First-principles data

crystal & symmetry & functional & frequency of the strongest IR mode [1/cm] & infrared intensity IIR of the strongest IR-active phonon [km/mol] & sum of IR intensities [km/mol] & highest polar LO phonon frequency [1/cm] \\
\hline
SrO2 & Pnma & r²SCAN & 258 & 308 & 765 & 884 \\
CsLaZnTe3 & #63 & r²SCAN+rVV10 and r²SCAN & 112 & 268 & 852 & 194 \\
InSeF & #12 & r²SCAN+rVV10 and r²SCAN & 369 & 367 & 816 & 454 \\
NiMnF6 & R-3 & r²SCAN+U and HSE06 & 591 & 1475 & 2812 & 719 \\
Pb2B2O5 & P1 & r²SCAN & 1336 & 987 & 8915 & 1381 \\
Gd(SO4)Cl & #14 & r²SCAN and HSE06 & 1243 & 1367 & 5281 & 1330 \\
Ca4MnFe3O10 & #14 & r²SCAN+U and HSE06 & 569 & 1959 & 15663 & 750 \\
TeSO5 & #2 & r²SCAN+rVV10 and r²SCAN & 756 & 554 & 7335 & 1324 \\
TlPb2Cl5 & #14 & r²SCAN+rVV10 and r²SCAN & 81 & 318 & 1864 & 226 \\
Co(AsF3)2(AsF6)2 & #14 & r²SCAN+U+rVV10 and HSE06 & 518 & 554 & 5068 & 780 \\
Ga4GeS7 & #7 & r²SCAN & 329 & 450 & 3746 & 415 \\
BaLaAgSeS2 & #63 & r²SCAN+rVV10 and r²SCAN & 154 & 522 & 1863 & 263 \\
BaV2F12 & C2 & r²SCAN+rVV10 and r²SCAN & 654 & 894 & 5095 & 807 \\
HgZnS2 & #115 & r²SCAN & 210 & 746 & 1322 & 307 \\
MgV2O4 & #88 & PBEsol+U & 441 & 1783 & 5263 & 696 \\
Sc2VMoO6 & #146 & r²SCAN+U and HSE06 & 439 & 3987 & 10501 & 705 \\